{"compound": "LiCrGeO4", "space_group": "P-4m2", "method": "HSE06 hybrid DFT", "theoretical lowest direct bandgap [eV]": 4.37, "density [g/cm³]": 4.72, "measured": "LiCrGeO4 (spinel, Fd-3m): density = 4.72 g/cm³ (X-ray density)"}
{"compound": "Zr2AuH2 (zirconium gold hydride)", "space_group": "I4/mmm", "method": "r2SCAN meta-GGA", "volume [Å3/atom]": 13.5}
{"compound": "CaGaSi", "space_group": "P63/mmc", "method": "r²SCAN, from the optical spectrum", "ωp,intra [eV]": 4.47}
{"compound": "RbSi2P3", "space_group": "P-4m2", "method": "DFT (PBEsol)", "volume [Å3/atom]": 21.6}
{"compound": "Hf2N2S", "space_group": "P-3m1", "system": "at 9 GPa", "method": "DFT (PBEsol)", "frequency of the lowest Γ-point optical mode (negative values denote imaginary frequencies) [cm-1]": 125.6, "c-axis phonon thermal conductivity κph at T = 300 K [W m⁻¹ K⁻¹]": 14.29}
{"compound": "Cd(OH)2", "space_group": "Pna21", "method": "r²SCAN+D3", "density [g/cm³]": 4.91, "formation energy ΔEcp relative to the most competing phases [meV atom⁻¹]": 25, "measured": "Cd(OH)2 (trigonal, P-3m1): density = 4790 kg/m³ (288 K)"}
{"compound": "Hf3N2S", "space_group": "P63/mmc", "method": "r²SCAN+rVV10", "density [g/cm³]": 12.46, "cohesive energy (E_coh) [eV/atom]": 7.33, "D(EF) [per eV per atom]": 0.067}
{"compound": "Li5TaO5 (lithium tantalum oxide)", "space_group": "I-4", "method": "PBEsol, quasi-harmonic to first order", "orientationally averaged linear TEC α at T = 300 K (GGA-PBEsol) [×10⁻⁶ K⁻¹]": 21.3, "thermodynamic Gruneisen parameter γth from PBEsol at T = 300 K": 1.60, "thermal pressure coefficient αK_T at 300 K (PBEsol) [MPa/K]": 5.52}
{"compound": "ThTiCo2Ge4 (thorium titanium cobalt germanide)", "space_group": "Immm", "method": "r2SCAN meta-GGA", "volume [Å3/atom]": 16.4}
{"compound": "CsAlTiO4 (cesium aluminum titanium oxide)", "space_group": "Imm2", "method": "r2SCAN meta-GGA", "theoretical lowest direct bandgap [eV]": 4.53}
{"compound": "RhPb", "space_group": "P63/mmc", "method": "r2SCAN meta-GGA", "density [g/cm³]": 12.48, "cohesive energy (E_coh) [eV/atom]": 4.27, "D(EF) [per eV per atom]": 0.37}
{"compound": "KO3Br", "space_group": "R3m", "method": "DFT (PBEsol)", "frequency of the lowest Γ-point optical mode (negative values denote imaginary frequencies) [cm-1]": 99.35}